C16H12BrN in C2 by r2SCAN+rVV10 => formation energy relative to the convex hull 270 meV per atom, cohesive energy per atom 5.19 eV per atom, density ρ 1.60 g/cc
PS2 in P21 by r2SCAN+rVV10 => formation energy relative to the convex hull 98 meV per atom, cohesive energy per atom 3.35 eV per atom, density ρ 2.37 g/cc
C6H2N14O4 in P21/c by r2SCAN+rVV10 => formation energy relative to the convex hull 616 meV per atom, cohesive energy per atom 4.76 eV per atom, density ρ 1.91 g/cc
CsGaO2 in Pbca by r2SCAN meta-GGA => formation energy relative to the convex hull 12 meV per atom, cohesive energy per atom 4.28 eV per atom, density ρ 5.48 g/cc
C7H11NO4S in P-1 by r2SCAN+rVV10 => formation energy relative to the convex hull 142 meV per atom, cohesive energy per atom 4.59 eV per atom, density ρ 1.61 g/cc
C7H5NO5 in P-1 by r2SCAN+rVV10 => formation energy relative to the convex hull 349 meV per atom, cohesive energy per atom 5.12 eV per atom, density ρ 1.79 g/cc
CdGaCrO4 in Imma by r2SCAN+U => formation energy relative to the convex hull 0.0 meV per atom, density ρ 6.18 g/cc
CsAuSe2 in Cmcm by r2SCAN+rVV10 => formation energy relative to the convex hull 65 meV per atom, cohesive energy per atom 3.15 eV per atom, density ρ 5.00 g/cc, formation energy with SOC -0.657 eV per atom
SrNdIO6 in P-31c by r2SCAN meta-GGA (remark: 4f levels left out) => formation energy relative to the convex hull 64 meV per atom, density ρ 5.34 g/cc, formation energy with SOC -1.987 eV per atom
alpha-MgSO4 by r2SCAN meta-GGA => formation energy relative to the convex hull 0.0 meV per atom, cohesive energy per atom 4.79 eV per atom, density ρ 3.02 g/cc; vs experiment: density 2.93 g/cm³; MgSO4 (phase not stated): cohesive energy 2708.1 kJ/mol (298 K)
Co3Nb(PO4)4 in Pm by r2SCAN+U => formation energy relative to the convex hull 75 meV per atom, density ρ 3.78 g/cc
KFeMo2O8 in P-3m1 by r2SCAN+U => formation energy relative to the convex hull 0.0 meV per atom, density ρ 3.48 g/cc; vs experiment: KFeMo2O8 (P-3c1): density 3.36 g/cm³ (directly measured density)
C16H15NO in P1 by r2SCAN+rVV10 => formation energy relative to the convex hull 152 meV per atom, cohesive energy per atom 5.12 eV per atom, density ρ 1.34 g/cc
RbSn3As3 in Pnma by r2SCAN+rVV10 => formation energy relative to the convex hull 0.0 meV per atom, cohesive energy per atom 3.25 eV per atom, density ρ 5.28 g/cc, formation energy with SOC -0.327 eV per atom
CsTlBr4 in P212121 by r2SCAN+rVV10 => formation energy relative to the convex hull 4 meV per atom, cohesive energy per atom 2.64 eV per atom, density ρ 4.95 g/cc, formation energy with SOC -1.120 eV per atom
SrPdPtO6 in P312 by r2SCAN meta-GGA => formation energy relative to the convex hull 82 meV per atom, cohesive energy per atom 4.24 eV per atom, density ρ 6.39 g/cc, formation energy with SOC -1.077 eV per atom
Li2AcNpF8 in I-4 by r2SCAN meta-GGA => formation energy relative to the convex hull 66 meV per atom, cohesive energy per atom 5.43 eV per atom, density ρ 6.20 g/cc, formation energy with SOC -3.899 eV per atom
K3InBr6 in P21/c by r2SCAN+rVV10 => formation energy relative to the convex hull 0.0 meV per atom, cohesive energy per atom 3.04 eV per atom, density ρ 3.54 g/cc
CsRbSiTe2S in C2/m by r2SCAN+rVV10 => formation energy relative to the convex hull 11 meV per atom, cohesive energy per atom 3.41 eV per atom, density ρ 3.78 g/cc, formation energy with SOC -0.985 eV per atom
Cs3Ca2PaS6 in C2/m by r2SCAN+rVV10 => formation energy relative to the convex hull 0.0 meV per atom, cohesive energy per atom 4.67 eV per atom, density ρ 4.25 g/cc, formation energy with SOC -2.006 eV per atom
AgCuIn2Se4 in I-4 by r2SCAN+rVV10 => formation energy relative to the convex hull 4 meV per atom, cohesive energy per atom 3.44 eV per atom, density ρ 5.76 g/cc
BaAmO3 in C2/c by r2SCAN meta-GGA => formation energy relative to the convex hull 0.0 meV per atom, cohesive energy per atom 5.65 eV per atom, density ρ 8.51 g/cc, formation energy with SOC -3.163 eV per atom; vs experiment: BaAmO3 (Pm-3m): formation enthalpy -1544.6 kJ/mol (298.15 K)
4H-SnSe2 by r2SCAN+rVV10 => formation energy relative to the convex hull 0.0 meV per atom, cohesive energy per atom 3.40 eV per atom, density ρ 5.82 g/cc, formation energy with SOC -0.439 eV per atom; vs experiment: SnSe2 (P-3m1): cohesive energy 3.03 eV per atom (heats of formation), formation enthalpy -124.7 kJ/mol (298 K); SnSe2 (trigonal, P-3m1): density 6.01 g/cm³
C12H14CdN4O6 in P-1 by r2SCAN+rVV10 => formation energy relative to the convex hull 175 meV per atom, cohesive energy per atom 4.82 eV per atom, density ρ 1.99 g/cc
SrNiPdO4 in Imma by r2SCAN+U => formation energy relative to the convex hull 102 meV per atom, density ρ 5.78 g/cc
garnet-type Co3Al2Si3O12 by r2SCAN+U => formation energy relative to the convex hull 13 meV per atom, density ρ 4.48 g/cc
Li2CuSb in F-43m by r2SCAN meta-GGA => formation energy relative to the convex hull 33 meV per atom, cohesive energy per atom 2.87 eV per atom, density ρ 5.30 g/cc, formation energy with SOC -0.474 eV per atom
PmHTe in P-6m2 by r2SCAN meta-GGA (remark: 4f levels left out) => formation energy relative to the convex hull 0.0 meV per atom, density ρ 7.17 g/cc, formation energy with SOC -1.391 eV per atom
CsAgMoCl6 in P312 by r2SCAN+U+rVV10 => formation energy relative to the convex hull 92 meV per atom, density ρ 3.10 g/cc
CeCmZr2O7 in Imma by r2SCAN+U => formation energy relative to the convex hull 0.0 meV per atom, density ρ 7.36 g/cc, M_tot 0.00 μB per formula unit
monoclinic TlGaS2 in C2/c by r2SCAN+rVV10 => formation energy relative to the convex hull 0.0 meV per atom, cohesive energy per atom 3.65 eV per atom, density ρ 5.71 g/cc, formation energy with SOC -0.729 eV per atom; vs experiment: density 5.72 g/cm³ (single crystal, 293 K)
NiHfSnS3 in Cmcm by r2SCAN+rVV10 => formation energy relative to the convex hull 101 meV per atom, cohesive energy per atom 5.08 eV per atom, density ρ 6.43 g/cc, formation energy with SOC -1.029 eV per atom